Computed values

- monoclinic PdTa₂N₃Br₃ (Cm), freestanding sheet, 1L: PBE0@PBE (remark: doubtful) surface electron affinity 4.66 eV
- zinc blende CdTe(110) surface, d_slab = 20.6 Å: RPBE surface electron affinity 3.92 eV; vs experimental value: CdTe (F-43m): surface electron affinity 4.4 eV (approximate value)